DFT results

[HSE06 hybrid DFT] Lu4Hf3O12 (P-1): theoretical direct band gap = 6.21 eV, bandgap calculated with spin–orbit coupling (SOC) = 6.18 eV, theoretical smallest direct gap including spin–orbit coupling (SOC) = 6.18 eV